Ca4C3S in R3m; r2SCAN+rVV10; elastic constant (C11): 99.2 GPa; elastic constant (C12): 51.6 GPa; elastic constant (C13): 14.5 GPa; elastic constant (C33): 98.2 GPa; elastic constant (C44): 10.3 GPa; elastic constant (C14): -1.3 GPa
Y5AsP4 in Immm; DFT (r2SCAN); reflectance (450 nm): 34 %; reflectance (550 nm): 34 %; reflectance (633 nm): 37 %; reflectance (650 nm): 37 %
Cd2HgMgSe4 in I-42m, #121; r2SCAN + SOC (remark: The undoped crystal's own electrons and holes change the coefficient by 10 μV/K or more up to 10¹⁸ per cm³ at 900 K, and the second set's often at heavier doping and lower temperature too. Those values hang on the gap, and on giving electrons and holes the same relaxation time. r2SCAN usually makes a gap too narrow. HSE06 gives these bands a gap of 1.50 eV); undoped Seebeck coefficient (a, 600 K): -677 μV/K; undoped Seebeck coefficient (a, 900 K): -444 μV/K; undoped Seebeck coefficient (c, 600 K): -657 μV/K; undoped Seebeck coefficient (c, 900 K): -425 μV/K
GaYS2 in R-3m, #166; hybrid DFT (HSE06); calculated least direct gap: 2.48 eV; calculated band gap with spin-orbit coupling: 1.36 eV